* Sc5Co4Pd (space group P4/mmm): r²SCAN+rVV10 (remark: doubtful: the cells may be in different spin or electronic states, so their differences needn't come from the stated change) volume 15.3 Å³/atom
* ordered AgIn0.5Ga0.5Te2 (space group I-4, #82): DFT-r2SCAN volume 32.3 Å³/atom